r2SCAN+U gives Na₄LiFeF₈ in Cmmm, no. 65 a ΔE_f of -2.91 eV per atom.
r²SCAN predicts that CeRh2O5 in Pnma has a volume per atom of 11.4 A^3/atom.
r2SCAN+U shifted to the HSE06 gap predicts that LiCrBO₃ in P1̄, no. 2 has a refractive index at 58° from [001] at a wavelength of 589 nm of 1.74, a refractive index at 589 nm in a direction 33° from the b axis of 1.77 and a refractive index at 589 nm for light polarized at 31° to a of 1.79.
LDA gives Y₄AsSb₃ in Cmmm, no. 65 (remark: doubtful: it includes the strain energy of another functional's geometry) a ΔE_f of -1.31 eV per atom.
r²SCAN gives HfSnO₄ in I4₁/a, no. 88 an effective mass of electrons of 0.43 m_0.
r²SCAN gives wurtzite beryllium monosulfide (-1% (0001) biaxial strain) a volume per atom of 14.2 A^3/atom.
r²SCAN gives InRh₃O₆ in Cmmm, no. 65 a volume per atom of 11.3 A^3/atom.
r²SCAN gives the (101̄2) facet of Pr₅Co₁₉B₆ in P6/mmm, no. 191 a specific surface energy of 1.92 J m-2.
r²SCAN gives La₃Pd₄Zn₄ in C2/m, no. 12 a L* of 79, a CIELAB red-green coordinate a* of 5, a CIE b* of 8 and a chroma C* of 9.
r²SCAN gives carbon replacing nitrogen at the TiN(111)-on-GaN(101̄0) interface (0.76×10¹⁴ atoms/cm²) (remark: an idealized interface; this method failed its lab check on Si and Ge) a dopant-induced shift of the electron Schottky barrier of 0.03 eV.
r²SCAN predicts that Ba₁₃Sr₃ in Amm2, no. 38 has an electronic DOS at the Fermi energy of 0.40 per eV per atom.
r2SCAN+rVV10 predicts that SrAuSbTe₃ in P2₁/m, no. 11 has an EFG tensor eigenvalue V_zz for Sr of 1.98 ×10²¹ V/m², an EFG asymmetry (Sr) of 0.12, an absolute value of the nuclear quadrupole coupling constant of strontium of 14.6 MHz, a position of the highest-frequency peak in the strontium NQR spectrum of 2.43 MHz, an EFG tensor eigenvalue V_zz for Sb of -6.60 ×10²¹ V/m² and an EFG asymmetry (Sb) of 0.13.
r2SCAN+rVV10 gives KLiWS₄ in P2₁/m, no. 11 a cohesive energy per atom with spin-orbit coupling (SOC) of 4.27 eV per atom.
GGA-PBEsol predicts that NbCu₂ in Immm, no. 71 (at the lattice parameters of NbNi₂) has a computed E_g of 0.00 eV.
r²SCAN gives BeSnPAs in I2₁2₁2₁, no. 24 an effective mass of electrons of 0.32 m_0.
r2SCAN+rVV10 with HSE06 band edges predicts that Te (101̄0)/ScVO₄ (100) has a valence-band edge of the film above that of the substrate of 3.39 eV and a conduction-band edge of the film above that of the substrate of -0.338 eV.